* CaSe (100)/CaMg2N2 (0001): r²SCAN+rVV10 W_sep 0.576 J/m^2, minimum atom–atom distance between film and substrate 2.45 Å, interfacial dipole shift 0.197 eV